{"compound": "BaCeAs2", "space_group": "R-3m", "system": "temperature: 300", "method": "derived from AMSET without the carriers' screening of phonons (r2SCAN's bands fitted to HSE06's, with spin-orbit coupling), and from the phonons' Boltzmann equation (r2SCAN+rVV10)", "figure of merit zT at 600 K and optimal hole doping, with κ_l scaled from its 300 K value": 0.24}